Calculated properties

DFT-r2SCAN gives ZrIrCo (space group Imma, #74) (biaxially strained by -1.5% in the (010) plane) a longest distance from Co to its first shell of neighbours of 2.496 Å and a strain normal to the (010) plane of 1.125 %.